Compound  Symmetry  lab value  Functional  CV at 50 K [J/(mol K)]  CV at 100 K [J/(mol K)]  CV at 200 K [J/(mol K)]  CV at 298 K [J/(mol K)]  CV at 600 K [J/(mol K)]  CV at 1000 K [J/(mol K)]
L21 Co2TiGe  -  -  DFT (r2SCAN)  13.2  49.6  82.0  91.2  97.6  98.8
Ag2InGaTe4 (silver indium gallium telluride)  I-4, No. 82  -  r2SCAN+rVV10  100.8  158.4  187.2  193.6  198.4  199.2
Sr4CoMn2O9 (strontium cobalt manganese oxide)  P1, No. 1  -  r2SCAN+U  59  149  264  320  376  390
paracostibite cobalt antimony sulfide (CoSbS)  -  -  DFT (r2SCAN)  11.1  34.5  58.8  66.9  72.6  74.1
Cr3Te4 (chromium telluride)  C2/m, No. 12  -  r2SCAN+rVV10  65.8  125.3  159.6  167.3  172.9  173.6
C2H8ONI  P-1  -  r2SCAN+rVV10  42  68  96  120  185  238
beryllium oxide (BeO)  P63/m, No. 176  BeO (P63mc): heat capacity = 25.4 J/(mol K) (298.15 K)  DFT (r2SCAN)  0.6  3.8  15.6  26.0  41.0  46.4
Mg2Cr3VS8 (magnesium chromium vanadium sulfide)  R-3m, No. 166  -  DFT (r2SCAN)  42  143  265  307  337  344
CsOH  Pnma  CsOH (Cmcm): heat capacity = 67.9 J/(mol K) (298 K)  DFT (r2SCAN)  26.7  40.2  48.9  54.3  62.1  66.0
AgZnPO4  P21/c  -  DFT (r2SCAN)  37.1  66.5  102.2  123.9  154.7  166.6
Li2TaO3  Immm  -  DFT (r2SCAN)  12.0  36.6  86.4  113.4  138.6  145.8
LiYSe2 (lithium yttrium selenide)  R-3m, No. 166  -  DFT (r2SCAN)  32.0  69.2  90.4  95.2  98.8  99.2
In2GeS  I-42d, No. 122  -  r2SCAN+rVV10  36.4  65.2  88.0  94.0  98.4  99.2
LaPdSbO6  P312, No. 149  -  DFT (r2SCAN)  27.9  68.4  131.4  168.3  207.0  217.8
MnNiSi  Pnma  -  DFT (r2SCAN)  8.4  31.2  56.1  65.1  72.3  73.8
CuPtF6  P-1  -  DFT (r2SCAN)  32.0  79.2  136.0  163.2  188.8  195.2
lithium orthoantimonate (Li3SbO4)  P2/c, No. 13  -  DFT (r2SCAN)  11.2  45.6  112.8  148.8  184.0  193.6
Zn(H2PO4)2·2H2O  P21/c, No. 14  -  r2SCAN+rVV10  46  107  193  256  372  435
Ba10MnRu4O20  I4/mmm  -  r2SCAN+U  161  382  644  749  840  861
SrCu2Ga  R-3m  -  DFT (r2SCAN)  40.4  73.6  91.6  96.0  98.8  99.6
BiMg2InO6 (bismuth magnesium indium oxide)  R3, No. 146  -  DFT (r2SCAN)  22  67  149  192  232  243
K2NiP2 (potassium nickel phosphide)  Cmcm, No. 63  -  DFT (r2SCAN)  41.5  78.5  106.0  115.0  122.0  124.0
CuAlGeS4  I-4, No. 82  -  DFT (r2SCAN)  35.0  80.5  131.6  151.9  168.7  172.2
NaMgSb  P4/nmm  -  r2SCAN+rVV10  27.9  51.9  67.2  71.1  73.8  74.4
Rb6Sn5I6F10  C2/m, No. 12  -  r2SCAN+rVV10  346  494  599  634  664  670
Ba2BeP2 (barium beryllium phosphide)  Ibam, No. 72  -  r2SCAN+rVV10  39.0  71.5  102.0  113.0  121.5  123.5
MgAlO(PO4)  P21/c, No. 14  -  DFT (r2SCAN)  12.0  42.4  92.8  125.6  171.2  188.0
K2LiAlP2 (potassium lithium aluminum phosphide)  Ibam, No. 72  -  DFT (r2SCAN)  31.2  76.2  119.4  134.4  145.8  148.2
BiCdO3 (bismuth cadmium oxide)  R3, No. 146  -  DFT (r2SCAN)  27.0  56.0  91.0  106.0  119.5  122.5
iron oxyfluoride (FeOF)  Pnma, No. 62  -  r2SCAN+U  6.3  23.1  47.4  59.1  70.2  72.9
DyNbO4  C2/c  -  DFT (r2SCAN)  18.0  48.6  90.6  113.4  138.0  145.2
ZnMn2SnO6 (zinc manganese tin oxide)  R3, No. 146  -  r2SCAN+U  24  73  152  193  233  243